Computed values

Pb4SnSeTe3S (Imm2) / PET-MAD-S 1.6 (machine-learned potential) / unit cell volume: 640.1 Å³ / number of formula units Z: 2
TaNb2Pd3 (P4/mmm) / MACE-MPA-0 (machine-learned potential) / unit cell volume (Z = 1): 98.07 Å³ / volume per atom: 16.35 Å³
LiLu2Pt (Fm-3m) / PBEsol / unit cell volume (16 atoms): 313.6 Å³
Hf4RuCo (I422) / SOGGA / unit cell volume: 217.2 Å³ / number of atoms in the cell: 12
Ba3MoO6 (C2/m) / r2SCAN / unit cell volume: 337.3 Å³ / number of atoms in the cell: 20 / volume per atom: 16.87 Å³
ZrSe2S (P2_1/m) / r2SCAN / unit cell volume (8 atoms): 189.1 Å³
LiGe (Immm) / AM05 / unit cell volume (8 atoms): 156.5 Å³
orthorhombic TiNiSi (Pnma) / r2SCAN / unit cell volume (Z = 4): 155.3 Å³
CaIn2As2 (P6_3/mmc) / r²SCAN+rVV10 / unit cell volume: 264.6 Å³ / number of atoms in the cell: 10 / volume per atom: 26.46 Å³
Lu17Ga18HfO53N (P3m1) / r2SCAN / unit cell volume: 1067 Å³ / number of formula units Z: 1 / volume per atom: 11.86 Å³
Nb2MnSi2 (C2/m) / r2SCAN / unit cell volume (20 atoms): 294.2 Å³
CoNiMn2 (P4/mmm) / PBEsol / unit cell volume (Z = 1): 46.05 Å³